Simulation summary

Calculations on CdAgLaP2 (space group P3m1) with r²SCAN+rVV10 yield a static relative permittivity of 23.7.

When KNO3 (Pnma) is measured, the static permittivity is 5 (298 K, at 60 MHz). With r2SCAN, we obtain for α-KNO3 (space group Pnma) a static relative permittivity of 4.2.

Calculations on RbH2PO3Te (space group Cm) (same cell size and shape as KH2PO3Te) with PBEsol yield a static relative permittivity of 6.5.

With r2SCAN, we obtain for CuZn2GaS4 (space group I-42m) (+2% uniaxial strain along [001]) a static relative permittivity of 9.1.

Measurements on unstrained CuI (F-43m) find a static permittivity of 6.5. Calculations on wurtzite CuI (space group P63mc) (+1% uniaxial strain along [0001]) with PBE (remark: doubtful) yield a static relative permittivity of 7.7.

With PBEsol, we obtain for Ga4AlPAs4 (space group Imm2) (remark: doubtful) a static relative permittivity of 14.5.

Experimentally, unstrained NbLiO3 (R3c) has a static permittivity of 28 (single crystal, 298 K, component along modulating field). With PBEsol, we obtain for ferroelectric NbLiO3 (space group R3c) (-3% strain along [1-100], no Poisson relaxation) a static relative permittivity of 36.2.

With r2SCAN, we obtain for BeK2B2O5 (space group C2) a static relative permittivity of 5.7.